Calculated properties

1. Y2Cu2Ga3 (C2/m): DFT-r2SCAN per-atom electron population of the occupied Y(4d) states 2.1, occupied Y 4d band centre relative to E_F -2.05 eV, per-atom electron population of the occupied Cu(3d) states 9.7, occupied Cu 3d band centre relative to E_F -3.35 eV, per-atom electron population of the occupied Ga(4s) states 1.1, occupied Ga 4s band centre relative to E_F -6.73 eV
2. CrSn2F6 (P-1): r2SCAN+U+rVV10 per-atom electron population of the occupied F(2p) states 5.6, F 2p-band center vs. VBM (occupied states) -5.85 eV
3. Ca2Ni4AsP3 (P-4m2): DFT-r2SCAN per-atom electron population of the occupied Ni(3d) states 8.9, occupied Ni 3d band centre relative to E_F -2.28 eV, per-atom electron population of the occupied As(4s) states 1.7, occupied As 4s band centre relative to E_F -11.83 eV, per-atom electron population of the occupied As(4p) states 3.8, occupied As 4p band centre relative to E_F -4.59 eV
4. C11H12Cl2N2S2 (Fdd2): r2SCAN+rVV10 per-atom electron population of the occupied C(2p) states 2.8, C 2p-band center vs. VBM (occupied states) -5.35 eV, per-atom electron population of the occupied H(1s) states 0.6, H 1s-band center vs. VBM (occupied states) -6.37 eV, per-atom electron population of the occupied N(2p) states 3.4, N 2p-band center vs. VBM (occupied states) -6.85 eV
5. Hf3NbB4 (Amm2): DFT-r2SCAN per-atom electron population of the occupied Hf(5d) states 2.9, occupied Hf 5d band centre relative to E_F -2.43 eV, per-atom electron population of the occupied Nb(4d) states 4.1, occupied Nb 4d band centre relative to E_F -2.36 eV, per-atom electron population of the occupied B(2p) states 2.5, occupied B 2p band centre relative to E_F -3.54 eV
6. La2Au4ZnAl3 (P-4m2): DFT-r2SCAN per-atom electron population of the occupied La(5d) states 2.2, occupied La 5d band centre relative to E_F -2.29 eV, per-atom electron population of the occupied La(4f) states 0.2, occupied La 4f band centre relative to E_F -1.91 eV, per-atom electron population of the occupied Au(5d) states 9.6, occupied Au 5d band centre relative to E_F -5.25 eV
7. Sr2AlSbTe5 (Cmc2_1): r2SCAN+rVV10 per-atom electron population of the occupied Te(5p) states 4.8, Te 5p-band center vs. VBM (occupied states) -2.18 eV
8. Y6CO2N2 (C2/m): DFT-r2SCAN per-atom electron population of the occupied Y(4d) states 1.7, occupied Y 4d band centre relative to E_F -3.07 eV, per-atom electron population of the occupied C(2p) states 3.3, occupied C 2p band centre relative to E_F -2.31 eV, per-atom electron population of the occupied O(2p) states 4.9, occupied O 2p band centre relative to E_F -5.92 eV